First-principles data

Formula	Symmetry	Functional	Formation energy from the elements [eV per atom]
monoclinic Y4CSeS2	P2/m	r²SCAN	-1.85